Simulation summary

We ran HSE06 on Au2CuO4P [P1] and found that its formation energy is -0.97 eV per atom. We ran r²SCAN on MoO6W [P2_1/c] (remark: no self-trapped carrier was found) and found that its electron self-trapping energy is 0.00 eV.